When C₂₂H₁₄O (space group P-1) is calculated with r2SCAN+rVV10, the minimum carbon–hydrogen bond distance d_min is 1.08 Å, the d_NN(C–C) is 1.36 Å and the minimum carbon–oxygen bond distance d_min is 1.37 Å.
We ran r²SCAN on magnesium titanium tungsten oxide (MgTiWO₆) (space group P-31c) and found that its minimum tungsten–oxygen bond distance d_min is 1.92 Å, its minimum titanium–oxygen bond distance d_min is 1.95 Å and its minimum magnesium–oxygen bond distance d_min is 2.15 Å.